compound & space group & system & theory & result & measured \\
\hline
Ca3Mg4In4 & Immm & - & r2SCAN & net moment 0.0 μB/atom & - \\
triclinic Li$_{2}$NaBP$_{2}$O$_{8}$ & P-1, No. 2 & - & r2SCAN & energy above hull 0.0 meV/atom; cohesive energy 5.38 eV/atom; density 2.69 g/cm³ & density = 2.684 g/cm³ (triclinic, single crystal, from X-ray cell) \\
K2PuBr6 & C2/m & - & r2SCAN+rVV10 shifted to the HSE06 gap & calculated onset above band gap 0.03 eV; onset of direct absorption at 10 per μm 3.16 eV; direct absorption at 589 nm 0.00 per μm; efficiency of an ideal solar cell 0.5 μm thick by direct absorption 15.7 % & - \\
rhombohedral Nb$_{7}$TaLi$_{8}$O$_{24}$ & R3, No. 146 & - & r2SCAN & mean phonon frequency (Li) 331 cm-1; mean phonon frequency (Ta) 173 cm-1; mean phonon frequency (Nb) 250 cm-1; mean phonon frequency (O) 434 cm-1 & - \\
orthorhombic Ba$_{2}$GeN$_{2}$ & Cmce, No. 64 & - & r2SCAN & rms displacement at 298 K (Ba, a) 0.114 Å; rms displacement at 298 K (Ba, b) 0.104 Å; rms displacement at 298 K (Ba, c) 0.109 Å; rms displacement at 298 K (Ge, a) 0.119 Å; rms displacement at 298 K (Ge, b) 0.096 Å; rms displacement at 298 K (Ge, c) 0.104 Å & - \\
CuW$_{0.25}$Mo$_{0.75}$O$_{4}$ & P-1, No. 2 & random solid solution & r2SCAN & energy of formation -1.7 eV/atom & - \\
tetragonal Zn$_{2}$BC$_{2}$ & I4/mmm, No. 139 & - & HSE12 & volume 11 Å³/atom & - \\
triclinic SnAuPSe$_{3}$ & P-1, No. 2 & - & r2SCAN+rVV10 & exfoliation energy 17.6 meV/Å²; exfoliation energy 61 meV/atom; exfoliation energy from a better stacking 21.2 meV/Å² & - \\
rhombohedral Bi$_{2}$Se$_{2}$S & R3m, No. 160 & - & r2SCAN and r2SCAN+rVV10 & static permittivity 58 & - \\
tetragonal DyB2C2 & P4/mbm & (101) facet, a half layer of Dy termination above BC & r2SCAN & tensile surface stress averaged over directions 1.5 N/m & - \\
tetragonal Bi$_{2}$Sc$_{2}$Sr$_{2}$S(100) slab & I4/mmm, No. 139 & film thickness 4.9 Å & r2SCAN & mean distance to the nearest neighbour 2.816 Å; distance between the film's outermost nuclei 3.550 Å; shortest distance between two atoms 2.518 Å & - \\
orthorhombic VMnLiO$_{4}$ & Cmcm, No. 63 & - & r2SCAN+U & shear modulus 48 GPa; Young's modulus 125 GPa & - \\
Ti2ZnN & P63/mmc & - & r2SCAN & lowest optical phonon at the zone centre (negative if imaginary) 85.23 cm⁻¹ & - \\
monoclinic MnK$_{3}$N$_{3}$ & C2/m, No. 12 & - & r2SCAN & volume 18 Å³/atom & - \\
monoclinic InSc$_{3}$Li$_{4}$Te$_{8}$ & C2/m, No. 12 & - & optB88-vdW & volume 26 Å³/atom & - \\
orthorhombic PdWNb$_{14}$ & Cmmm, No. 65 & - & r2SCAN & mean Bader basin volume (Nb) 17.2 Å³; mean Bader basin volume (W) 20.8 Å³; mean Bader basin volume (Pd) 20.1 Å³ & - \\
rhombohedral CrScS$_{3}$ & R-3, No. 148 & - & r2SCAN & mean electron mass 1.30 m_e & - \\
2H-WSe$_{2}$ & - & tungsten-site sodium, in the growth regime where the defect forms most readily & r2SCAN+rVV10 with HSE06 band edges & formation energy with Fermi level in mid gap 3.70 eV & - \\
MnPd4Pt & P2/m & - & r2SCAN & sizes of spin moments (with spin-orbit coupling, Mn) 4.13 μB & - \\
tetragonal Sn$_{3}$U & P4/mmm, No. 123 & under biaxial strain of +4.5% in the (110) plane & r2SCAN & net moment 0.0 μB/atom & - \\
tetragonal RhFeZr$_{4}$ & P4/mcc, No. 124 & - & r2SCAN & elastic constant (C11) 155 GPa; elastic constant (C12) 129 GPa; elastic constant (C13) 76.0 GPa; elastic constant (C33) 191 GPa; elastic constant (C44) 24.7 GPa; elastic constant (C66) 31.7 GPa & - \\
KNpH2Br8 & P-1 & - & r2SCAN+rVV10 shifted to the HSE06 gap & refractive index at long wavelengths 1.92; electronic permittivity 3.70; refractive index at 589 nm 2.11; birefringence at long wavelengths 0.082; birefringence at 589 nm 0.112; onset of direct absorption at 1 per μm 2.30 eV & - \\
orthorhombic BiSn$_{2}$SbSe$_{5}$ & Cmc2$_{1}$, No. 36 & - & r2SCAN & volume 30 Å³/atom & - \\
orthorhombic W$_{2}$C(010)/rhombohedral CaCN$_{2}$(01-12) interface & - & - & r2SCAN+rVV10 & shortest distance across 2.12 Å; interface dipole 1.69 eV & - \\